In$_4$Sb$_2$S$_9$ (P-3c1, trigonal), temperature: 300, bands: hse06, doping: 19 / r²SCAN's bands fitted to HSE06's (with spin-orbit coupling) / band gap of the bands used, in HSE06 with spin-orbit coupling, negative for an overlap: 1.42 eV
Mg$_2$CdZnS$_4$ (I-42m, tetragonal) / r²SCAN's bands fitted to HSE06's (with spin-orbit coupling) / band gap of the bands used, in HSE06 with spin-orbit coupling, negative for an overlap: 3.43 eV